Computed values

Calculations on YZr2S3 [Immm] with DFT-r2SCAN yield a unit cell volume (Z = 2) of 229.2 Å³.
Calculations on ZnHg3Te4 [P-43m] with Stillinger-Weber (force field) yield a volume of the conventional unit cell of 258.5 Å³ and a number of formula units Z of 1.